monoclinic ZrO2 (P21/c), Ga on Zr's site next to Sr on Zr's site by hybrid DFT (HSE06) -> binding energy (positive if they attract) (Ga_Zr(-1) + Sr_Zr(-2) → Ga_Zr–Sr_Zr(-3)) 0.13 eV